Calculations on NbC2 (P6/mmm) with PET-MAD-S 1.6 (machine-learned potential) (remark: doubtful: it relaxed to a cell whose proportions differ from the given one's by over 8%) yield a conventional cell volume of 25.84 Å³ and a number of formula units Z of 1.